r²SCAN run on Hf6Pt7Al16 (#225) finished: volume per atom = 16.1 Å³/atom
r2SCAN+rVV10 run on amorphous As37S32Ge31 (remark: a learned potential made the glass) finished: high-frequency dielectric constant ε∞ = 10.1, static dielectric constant κ = 15.5
r²SCAN run on AuZn8 (I4/mmm) finished: C_abs/V of a small sphere in water (400–700 nm) = 8.6 μm²/μm³, C_abs/V of a small sphere in water (700–1350 nm) = 0.82 μm²/μm³
r2SCAN+U shifted to the HSE06 gap run on LuCo(CO3)2 (#148) finished: calculated optical absorption onset relative to Eg = 0.49 eV, photon energy hν at the 10 per micron onset of direct absorption = 4.03 eV, α at 589 nm (direct transitions only) = 0.00 per μm, theoretical maximum power conversion efficiency of a 0.5 μm thick solar cell from direct absorption = 8.7 %